First-principles data

* monoclinic HfO2 [No. 14], P hopping between interstitial positions, q = +5: HSE06 hybrid DFT migration barrier (within the (1 0 0) plane) 2.43 eV